r2SCAN+rVV10 predicts that trigonal SnHoCsCl6 (P312) (remark: 4f levels left out) has an energy above the ground-state hull of 62 meV/atom, a density of 3.22 g/cm^3 and a formation enthalpy with spin-orbit coupling of -2.117 eV/atom.
r2SCAN+U shifted to the HSE06 gap predicts that monoclinic UPbK2Br8 (P2/m) has a theoretical E_onset − Eg of 0.70 eV, a direct absorption onset at α = 10 μm⁻¹ of 4.89 eV and an α at 589 nm (direct transitions only) of 0.00 per μm.
DFT (r2SCAN) gives trigonal WAl2Sr3O9 (P-3m1) an rms thermal displacement of O atoms parallel to c at 298 K of 0.077 Å and an rms displacement of O perpendicular to c at 298 K of 0.076 Å.
DFT (r2SCAN) predicts that tetragonal NiSi3P4 (I-42m) has a largest longitudinal piezoelectric stress constant of 0.69 C m⁻², a maximum longitudinal piezoelectric strain coefficient of 3.9 pC/N, a maximum piezoelectric strain constant in shear of 7.3 pC/N, a hydrostatic d coefficient magnitude of 0.0 pC/N, a maximum g33 over all directions of 23.2 mV m/N and a maximum thickness-mode electromechanical coupling coefficient k_t² of 1.2 %.
r2SCAN+rVV10 gives monoclinic ZrHfFeS5 (C2/m) a maximum local magnetic moment of 3.27 Bohr magnetons, a magnetisation μ0M of 0.00 T, an unsigned degree of spin polarisation at EF of 0.00 % and an energetic preference for ferromagnetism over the lowest-lying alternative ordering of -5 meV per magnetic atom.
DFT (r2SCAN) predicts that SrGeSO6 (P312) has a volume per atom of 11.7 Å³ per atom.
r2SCAN+U+rVV10 predicts that the (010) surface of Fe3(PO4)2·8H2O (C2/m) (ending in 2 H over 2 O and 2 H, from the bulk band edges) has a surface EA of 1.03 eV.
r2SCAN with HSE06 band edges predicts that C_Al in tetragonal Al3Fe (P42/mnm) (4c site (0, 0.5, 0), most favorable growth conditions for this defect) has a formation energy with the Fermi level at midgap of 3.08 eV.
r2SCAN+rVV10 gives the interface between Ir(111) and TaN-terminated ε-Fe2N-structured Ta2N(−12−11) an interface distance d_int of 2.19 Å.
r2SCAN+rVV10 predicts that a film of cubic Pt(100) on trigonal Sm2O2S(01-11) (remark: this method failed a lab check: work of separation) has a work of separation of 1.79 J/m^2.
r2SCAN+rVV10 gives the (01-12) surface of Bi8Te3 (R-3m) (ending in Bi over Bi and Te) an average surface energy of the two slab faces of 0.52 J/m^2 and a mean tensile surface stress τ (in-plane average) of 0.8 N/m.
r2SCAN+rVV10 gives AuGeSiP3 (Cc) a formation enthalpy of -0.10 eV/atom.